Computed values

Task: estimate the LDA result for Ru3MnP2 in Pmn21.
Answer: calculated band gap 0.00 eV

Q: What does r²SCAN+rVV10 give for CrBa2Cl6 in P-1?
A: The density is 3.63 g/cm³, the energy above competing phases is 65 meV/atom and the cohesive energy is 4.22 eV/atom.

Task: estimate the r2SCAN result for Fe2ZrSiB in Cmcm.
Answer: largest atomic moment 1.78 μB, magnetisation 0.00 T, size of the spin polarisation at Fermi level 0.0 % and lead of parallel spins over the best other order -44 meV per magnetic atom

Task: estimate the isotropic Eliashberg theory in PBEsol result for HgAuBa4Sb2 in P4/mmm.
Answer: superconducting temperature by isotropic Eliashberg theory 2.2 K